Simulation summary

compound & space group & case & functional & remark & ω_max(Γ) [cm⁻¹] \\
\hline
Ba2MgAu & P3m1 & - & GGA-PBEsol & without LO-TO splitting & 208 \\
AlNbO4 & Cmmm, #65 & +3% uniaxial strain along [100] & GGA-PBEsol & without LO-TO splitting & 776 \\
In3AlS6 & Cm & at 6 GPa & rVV10 & without LO-TO splitting & 530 \\
CsLiO2Cl & Cm, #8 & - & r²SCAN & without LO-TO splitting & 1214 \\